[HSE06] C (C2/m): theoretical band gap = 4.81 eV; vs experiment: C (diamond, Fd-3m): band gap = 5.5 eV (298 K)
[r²SCAN+U] NiZnAgF6 (C2/c): dν/dP of the highest-wavenumber mode = 6.9 cm-1/GPa, γi of the highest-frequency mode = 1.07, minimum mode Grüneisen parameter for frequencies at or above 50 cm-1 = -1.0, modulus of volume elasticity = 74 GPa
[r²SCAN] CoMn3Hf2 (R-3m) (remark: metallic, and in good metals electrons carry most of the heat): K/μ = 1.38, P-wave velocity VP = 4.75 km/s, S-wave velocity VS = 2.89 km/s, mean acoustic wave velocity = 3.19 km/s, Debye temperature TD = 382 K, lower limit of lattice thermal conductivity = 0.95 W/m·K
[DD-RSH-CAM] RbNdMo2O8 (Pbcn), Mo on Nd's site (remark: 4f levels left out): (-/0) charge transition level above the VBM = 6.89 eV, (-/0) charge transition level below the CBM = 0.26 eV
[PBEsol] CrTi2 (Cmcm), at a pressure of 8 GPa: electronic DOS in a window of about ±0.2 eV centered on the Fermi energy = 1.365 states/eV per atom
[r²SCAN+rVV10] Tl2PbZrS4 (C2/c): elastic stiffness constant C11 = 81.6 GPa, elastic stiffness constant C12 = 25.6 GPa, elastic stiffness constant C13 = 35.4 GPa, elastic stiffness constant C22 = 90.5 GPa, elastic stiffness constant C23 = 37.6 GPa, elastic stiffness constant C33 = 70.8 GPa
[a search for other structures (HSE06, from learned potentials' guesses)] UBiBaKO7 (Imma): energy of the lowest competing structure found in a search relative to this crystal = 27 meV/atom
[r²SCAN] FeMnSi2 (P4/mmm): Mn magnetic moment = 0.85 μ_B, Fe magnetic moment = -0.18 μ_B
[r²SCAN] ZnNb4GeC2 (P-6m2): Ge quadrupolar coupling constant CQ (absolute value) = 67.5 MHz, highest Ge NQR frequency = 11.2 MHz, zz component of the C electric-field-gradient tensor in its principal axis system = 0.01 ×10²¹ V/m²
[r²SCAN+DMFT at 600 K with a fixed double counting, paramagnetic] In2NiCo3Sc4 (Amm2), double counting: fixed, bands: r2scan, kelvin: 600: paramagnetic DMFT band gap = 0.0 eV, ratio of the DMFT effective mass to the band mass = 1.47, Sommerfeld coefficient γ per formula unit from DMFT = 33.7 mJ/(mol K²), largest persistent on-site moment along one axis in the paramagnetic DMFT solution = 0.42 μ_B, maximum instantaneous local moment along a single axis (DMFT) = 1.43 μ_B
[r²SCAN] RuSb (Pnma): % change in a per 1% change in cell volume = 0.10, per cent change in b-axis length for a unit-cell volume change of 1 per cent = 0.52, percentage change in lattice constant c for a volume change of 1% = 0.38
[r²SCAN] Sn4MoTi (I4/mcm): absorption cross section per unit volume of a small sphere in water from 400 to 700 nm = 10 μm²/μm³, absorption cross section per unit volume of a small sphere in water from 700 to 1350 nm = 4.4 μm²/μm³
[r²SCAN] LiCa2Ge2 (C2/m): bulk modulus K = 43 GPa
[r²SCAN] AlB2-type HfB2 (P6/mmm): temperature coefficient of resistance (TCR) at 300 K = 0.50 % per K, volume resistivity at 77 K = 0.42 μΩ·cm, lowest 8 nm nanowire resistivity among the three axes at 300 K = 28 μΩ·cm, current-weighted electron mean free path at 300 K = 46 nm, τ_Drude (300 K) = 41 fs, κe (Wiedemann–Franz, 300 K) = 140 W/m·K
[r²SCAN+rVV10] a-Ta–Te–O (15.7 at.% Ta, 15.1 at.% Te and 69.3 at.% O) (remark: a learned potential made the glass): average Born dynamical charge of oxygen = -2.42 e, average Born dynamical charge of tantalum = 6.37 e, average Born dynamical charge of tellurium = 4.39 e
[r²SCAN+rVV10] I41md NbAs(001) on Ccce AuSn4(001): minimum atom–atom distance between film and substrate = 2.79 Å